Crystal & Space group & System & Method & Remark & Result \\
\hline
Ta7In & Cmmm & at 3 GPa & MGGAC & - & density of states within about 0.2 eV of the Fermi level 0.739 states/eV per atom \\
tetragonal InCuAu2 & I4/mmm & - & DFT-LDA & - & density of states within about 0.2 eV of the Fermi level 0.282 states/eV per atom; mean Fermi velocity 13.13 10⁵ m/s \\
Mn2Rh3Ge & - & (010) film, about 13 Å thick (on the ordered crystal's own axes), with Re for the outermost Mn & GGA-PBEsol & doubtful & density of states within about 0.2 eV of the Fermi level 0.845 states/eV per atom; spin polarisation near the Fermi level 3.06 %; largest spin moment on one atom 3.729 μB \\
hexagonal VGe2 & P6222 & at the lattice parameters of TiGe2 & DFT-LDA & - & density of states within about 0.2 eV of the Fermi level 0.673 states/eV per atom \\
LuMo5 & P4/mmm & +1% uniaxial strain along [100], other dimensions held & HSE12+SOC & - & density of states within about 0.2 eV of the Fermi level 0.577 states/eV per atom; energy relative to the unstrained cell 2.004 meV/atom; uniaxial stress, positive in tension 3.743 GPa \\